{"formula": "ZnTi2Sn2O7", "sg": "#15", "xc": "hybrid DFT (HSE06)", "computed Eg (direct) [eV]": 3.97, "computed Eg^SOC [eV]": 3.84, "computed smallest direct gap including spin–orbit coupling (SOC) [eV]": 3.97}
{"formula": "CsKWF6", "sg": "#163", "xc": "r2SCAN+U", "magnetisation μ0M [T]": 0.11}
{"formula": "HgCd2Se3", "sg": "Cc", "case": "La on Hg's site", "xc": "r2SCAN+rVV10 with HSE06 band edges", "donor level (+1/0) above Ev [eV]": 0.93, "donor level (+1/0) below Ec [eV]": 0.01}
{"formula": "FeCoB2", "sg": "#26", "xc": "DFT (r2SCAN)", "elastic stiffness C44 [GPa]": 137, "elastic stiffness C55 [GPa]": 188, "elastic stiffness C66 [GPa]": 209}